Calculated properties

formula, space group, case, theory, volume [Å³ per atom]
Hf3S3Se2Te, P3m1, -, r2SCAN+D3(BJ), 24.4
Sc2Ga3, Fdd2, -, DFT (r2SCAN), 18.3
rhombohedral Ga3Al4P6Sb, R3m, -, DFT (PBEsol), 21.3
monoclinic PbCd5Se6, C2/m, -, DFT-LDA, 22.6
rhombohedral Bi3InS6, R3m, -, HSE06+D3, 23.8
triclinic AuGeSe3, P-1, -, r2SCAN+rVV10, 26.5
hexagonal ScMnB4, P6/mmm, -, DFT (r2SCAN), 8.8
orthorhombic MgPdCu, Amm2, -, DFT (r2SCAN), 14.3
AgFeF5, C2/c, -, r2SCAN+U, 14.2
cubic Pt2AgSn, Fm-3m, -, hybrid DFT (HSE06), 16.9
tetragonal Ag2InSnTe4, I-42m, -, r2SCAN+rVV10, 34.5
cubic TiCrIrZn, F-43m, spins parallel, DFT (PBEsol), 13.8
Pt2Al3, P63/mmc, at 3 GPa, r2SCAN-L, 16.7
Pt4Au3Sn, I4/mmm, -, DFT (r2SCAN), 16.6
triclinic C31H26N2O4S2, P1, -, r2SCAN+rVV10, 9.4
monoclinic Rh3PdGa2, P2/m, -, DFT (r2SCAN), 13.9